Computed values

DFT-r2SCAN gives a CeCo2GeC(112) slab (Cmcm) an E$_{ad}$ of H using r²SCAN of -1.043 eV, a ΔE_CO* (r2SCAN) of -2.68 eV and a r2SCAN adsorption energy of H relative to that of CO of 1.63 eV.